DFT results

r²SCAN run on KSr2VO5 (I4/mcm) finished: unit-cell volume = 556.9 Å³, number of atoms in the cell = 36, volume per atom = 15.47 Å³
LDA run on TiAlSb (P4/nmm) finished: unit-cell volume = 111.3 Å³, number of formula units Z = 2
SOGGA run on Co2PtMn (Pmmm) (remark: not the ground state) finished: unit-cell volume (Z = 1) = 45.74 Å³
r²SCAN run on Ca2AgAtO6 (R3) finished: unit-cell volume (hexagonal axes) = 430.8 Å³, number of atoms in the cell = 30
r2SCAN+rVV10 run on Ru2WO7 (P21/c) finished: unit-cell volume = 433.6 Å³, number of atoms in the cell = 40
SOGGA11 run on Ga3In2As4Sb (Imm2) finished: unit-cell volume = 527.4 Å³, number of formula units Z = 2
r²SCAN run on PtCuIn (P4/nmm) finished: unit-cell volume = 100.4 Å³, number of formula units Z = 2
r²SCAN run on TiPt9Ga2 (P4/mmm) finished: unit-cell volume (12 atoms) = 179.6 Å³, volume per atom = 14.97 Å³